r²SCAN run on tetragonal Li5Sr3Ag2 (space group #127) finished: λ × mean-squared phonon energy from r2SCAN (SOC correction included, if any) = 86 meV², ωln = 10.0 meV
r²SCAN run on Y2Ir3CoGa4 (space group P-4m2), neutral Ga vacancy (site 3 of 3), 30-atom cell, from the pure elements finished: E_f = 2.01 eV
r2SCAN with spin–orbit coupling run on Ni2H (space group P-3m1) finished: MAE/V = -0.53 MJ/m³, magnetic anisotropy ΔE = -0.038 meV per magnetic atom
r²SCAN run on trigonal NiRh3Ga2 (space group #164) finished: magnetization M = 0.31 μB/atom
r²SCAN run on monoclinic Sr2Pd2Ga (space group #15) finished: Pd 4d PDOS per atom integrated over occupied states = 9.5, barycentre of the filled part of the Pd 4d band referenced to the Fermi energy = -3.08 eV, Ga 4s PDOS per atom integrated over occupied states = 1.5, barycentre of the filled part of the Ga 4s band referenced to the Fermi energy = -6.17 eV, Ga 4p PDOS per atom integrated over occupied states = 2.7, barycentre of the filled part of the Ga 4p band referenced to the Fermi energy = -2.16 eV
r2SCAN+rVV10 with HSE06 band edges run on monoclinic Ga2Se5 (space group #12), vacant selenium site, site 4i at 0.41 0 0.12 (remark: By its imaginary polar vibration the perfect crystal would distort at 0 K, and these numbers are for the undistorted form) finished: (+1/0) thermodynamic transition level above the valence band edge = 0.65 eV, (+1/0) thermodynamic transition level below the conduction band edge = 1.21 eV, (0/-1) thermodynamic transition level above the valence band edge = 0.94 eV, (0/-1) thermodynamic transition level below the conduction band edge = 0.92 eV, (-1/-2) thermodynamic transition level above the valence band edge = 1.40 eV, (-1/-2) thermodynamic transition level below the conduction band edge = 0.46 eV
r²SCAN run on tetragonal Y5Ru4Sn (space group #123) finished: N(EF) including spin-orbit coupling = 0.47 per eV per atom
SCAN0 run on monoclinic Cs2CoSeSF (space group #8) finished: calculated minimum direct band gap = 2.977 eV